DFT results

According to SevenNet-l3i5 (machine-learned potential), Ge substituting for W in D019 WCo3 (P63/mmc) (1 in 6) has a substitution energy of 0.3 eV.

According to HSE06, on the structure from r²SCAN, of the electrons alone, at long wavelengths, SiC3 (P42/nmc, tetragonal) has a birefringence in HSE06 of 0.077 and a refractive index in HSE06 of 2.056.

At the DFT-r2SCAN level, AlIn2NAs2 (I-4m2, tetragonal) ((001) biaxial strain, ε = -0.5%) shows a lowest optical phonon at the zone centre (negative if imaginary) of 71.57 cm⁻¹.

According to r²SCAN+rVV10, a HfSe3 (101)/AlAs (100) junction has a work of separation of 0.95 J/m², a shortest distance across of 2.43 Å and an interface dipole of -0.70 eV.

According to r²SCAN+rVV10, Al4BaSe7 (Pc, monoclinic) (calculated at 300 K) has a lattice thermal conductivity within one 100 nm grain (a) of 0.55 W/(m K), a lattice thermal conductivity within one 100 nm grain (b) of 0.47 W/(m K) and a lattice thermal conductivity within one 100 nm grain (c) of 0.44 W/(m K).

According to DFT-r2SCAN, Hf2ScN (P63/mmc) (+2.4% uniaxial strain along [11-20]) has a lattice constant c of 15.61 Å, a density of 9.642 g/cm³, a mean distance to the nearest neighbour of 2.487 Å, a longest distance from Sc to its first shell of neighbours of 3.306 Å and a mean transverse strain of -0.518 %.

According to DFT-r2SCAN, Pd9Cr2V (P4/mmm, tetragonal) has a resistivity times mean free path along worst axis of 24.1 ×10⁻¹⁶ Ω m² and a spin polarisation of current of 6 %.

According to DFT-PBEsol, GaIrLaCa (Amm2, orthorhombic) has a lowest optical phonon at the zone centre (negative if imaginary) of 84.95 cm⁻¹, an electron-phonon coupling constant λ of 0.402 and an electrons' mean free path at 300 K of 4.535 nm.

At the r²SCAN+U level, SrFe2IrO8 (P-1, triclinic) shows a plasma frequency of 0.55 eV, a rms Fermi velocity of 1.42 ×10⁵ m/s, a resistivity times mean free path of 257 ×10⁻¹⁶ Ω m², a lowest plasma frequency of 0.04 eV, a highest plasma frequency of 0.68 eV and a resistivity times mean free path along best axis of 168 ×10⁻¹⁶ Ω m².

According to DFT-HSE06, Zn2Si (Fm-3m, cubic) has a formation energy of 0.1 eV per atom.

According to r²SCAN shifted to the HSE06 gap, SrK6O4 (P63mc, hexagonal) has an onset of direct absorption at 1 per μm of 3.66 eV, a calculated onset above band gap of 0.31 eV, an onset of direct absorption at 10 per μm of 4.04 eV, a direct absorption at 589 nm of 0.00 per μm and an efficiency of an ideal solar cell 0.5 μm thick by direct absorption of 0.8 %.

At the HSE06 on a learned potential's paths level, Ca vacancy (Vac_Ca) diffusion in Sn2Ca5As6 (Pbam, orthorhombic) (ion charge: 2, path: the easiest) shows a migration barrier of 0.46 eV.